Calculations on RbTl2LaCl6 in R3 with r2SCAN+rVV10 shifted to the HSE06 gap yield a direct absorption edge (α = 1 μm⁻¹) of 5.45 eV, a calculated absorption onset energy minus bandgap of 0.20 eV, a direct absorption edge (α = 10 μm⁻¹) of 5.65 eV, a direct-transition absorption coefficient α(589 nm) of 0.00 per μm and an ideal solar cell efficiency for a 0.5 μm thick absorber with direct absorption only of 0.0 %.
With r2SCAN + spin-orbit coupling, we obtain for La5GaTe8 in I-4 (remark: The undoped crystal's own electrons and holes change the coefficient by 10 μV/K or more up to 10¹⁸ per cm³ at 900 K, and the second set's often at heavier doping and lower temperature too. Those values hang on the gap, and on giving electrons and holes the same relaxation time. r2SCAN usually makes a gap too narrow. HSE06 gives these bands a gap of 1.38 eV) a Seebeck coefficient S of the undoped material at 900 K of -27 μV/K.